First-principles data

formula	space group	functional	result
CsZnAlF$_6$ (cesium zinc aluminum fluoride)	Imma	DFT (r2SCAN)	number of electrons in occupied 5p states per Cs atom 5.9; mean energy of the filled cesium 5p states measured from the valence band edge -5.56 eV; number of electrons in occupied 3d states per Zn atom 10; mean energy of the filled zinc 3d states measured from the valence band edge -2.85 eV; number of electrons in occupied 3p states per Al atom 0.5; mean energy of the filled aluminum 3p states measured from the valence band edge -4.74 eV
MnCoAs (manganese cobalt arsenide)	P$\bar{6}$2m	DFT (r2SCAN)	number of electrons in occupied 3d states per Mn atom 5.6; occupied Mn 3d band center relative to the Fermi level -3.22 eV; number of electrons in occupied 3d states per Co atom 8.0; occupied Co 3d band center relative to the Fermi level -2.05 eV; number of electrons in occupied 4s states per As atom 1.6; occupied As 4s band center relative to the Fermi level -12.88 eV
La$_2$PtSe (lanthanum platinum selenide)	R$\bar{3}$m	r²SCAN+rVV10	number of electrons in occupied 5d states per La atom 2.0; occupied La 5d band center relative to the Fermi level -2.95 eV; number of electrons in occupied 4f states per La atom 0.2; occupied La 4f band center relative to the Fermi level -2.68 eV; number of electrons in occupied 5d states per Pt atom 8.9; occupied Pt 5d band center relative to the Fermi level -3.75 eV
Rh$_2$UGe$_2$	P4/nmm	DFT (r2SCAN)	number of electrons in occupied 6d states per U atom 2.5; occupied U 6d band center relative to the Fermi level -3.12 eV; number of electrons in occupied 5f states per U atom 3.0; occupied U 5f band center relative to the Fermi level -0.66 eV; number of electrons in occupied 4d states per Rh atom 8.3; occupied Rh 4d band center relative to the Fermi level -3.06 eV
intermetallic SrLaPt$_2$Zn$_2$	P$\bar{3}$m1	DFT (r2SCAN)	number of electrons in occupied 5d states per La atom 2.3; occupied La 5d band center relative to the Fermi level -2.84 eV; number of electrons in occupied 4f states per La atom 0.2; occupied La 4f band center relative to the Fermi level -2.28 eV; number of electrons in occupied 5d states per Pt atom 9.3; occupied Pt 5d band center relative to the Fermi level -3.18 eV
Nb3NiRu2	Cmmm	DFT (r2SCAN)	number of electrons in occupied 4d states per Nb atom 4.1; occupied Nb 4d band center relative to the Fermi level -2.99 eV; number of electrons in occupied 3d states per Ni atom 8.8; occupied Ni 3d band center relative to the Fermi level -2.48 eV; number of electrons in occupied 4d states per Ru atom 7.3; occupied Ru 4d band center relative to the Fermi level -3.29 eV
K$_3$Ac$_2$BiS$_6$ (potassium actinium bismuth sulfide)	C2/m	r²SCAN+rVV10	number of electrons in occupied 5f states per Ac atom 0.5; mean energy of the filled actinium 5f states measured from the valence band edge -2.09 eV; number of electrons in occupied 3p states per S atom 4.9; mean energy of the filled sulfur 3p states measured from the valence band edge -1.05 eV
C$_{20}$H$_{14}$OS	P2$_1$/m	r²SCAN+rVV10	number of electrons in occupied 2p states per C atom 2.7; mean energy of the filled carbon 2p states measured from the valence band edge -5.53 eV; number of electrons in occupied 1s states per H atom 0.7; mean energy of the filled hydrogen 1s states measured from the valence band edge -6.24 eV; number of electrons in occupied 2p states per O atom 4.6; mean energy of the filled oxygen 2p states measured from the valence band edge -3.79 eV
CsCuAlF$_6$ (cesium copper aluminum fluoride)	Imma	r²SCAN+U	number of electrons in occupied 2p states per F atom 5.7; mean energy of the filled fluorine 2p states measured from the valence band edge -3.06 eV
LaCuI	P-3m1	r²SCAN+rVV10	number of electrons in occupied 5p states per I atom 5.2; occupied I 5p band center relative to the Fermi level -3.64 eV
EuSnSi3O9	P-6c2	DFT (r2SCAN)	number of electrons in occupied 5d states per Eu atom 0.6; mean energy of the filled europium 5d states measured from the valence band edge -6.62 eV; number of electrons in occupied 4f states per Eu atom 7.0; mean energy of the filled europium 4f states measured from the valence band edge -0.09 eV; number of electrons in occupied 5s states per Sn atom 0.6; mean energy of the filled tin 5s states measured from the valence band edge -11.16 eV
Sc$_4$Mo$_2$Al$_3$C$_3$ (scandium molybdenum aluminum carbide)	C2/c	DFT (r2SCAN)	number of electrons in occupied 2p states per C atom 3.3; occupied C 2p band center relative to the Fermi level -3.40 eV
Y6MnAs2	P-62m	r²SCAN+rVV10	number of electrons in occupied 4p states per As atom 4.0; occupied As 4p band center relative to the Fermi level -3.43 eV
Mg3Si2	P4/mbm	DFT (r2SCAN)	number of electrons in occupied 3p states per Si atom 3.9; occupied Si 3p band center relative to the Fermi level -3.24 eV
PtRh2Te2	Ibam	DFT (r2SCAN)	number of electrons in occupied 5d states per Pt atom 8.9; occupied Pt 5d band center relative to the Fermi level -3.79 eV; number of electrons in occupied 4d states per Rh atom 8.4; occupied Rh 4d band center relative to the Fermi level -2.33 eV; number of electrons in occupied 5s states per Te atom 1.7; occupied Te 5s band center relative to the Fermi level -12.70 eV
Cs$_2$BaIn$_2$I$_6$ (cesium barium indium iodide)	C2/m	r²SCAN+rVV10	number of electrons in occupied 5p states per In atom 1.2; number of electrons in occupied 5p states per I atom 5.6; mean energy of the filled iodine 5p states measured from the valence band edge -1.66 eV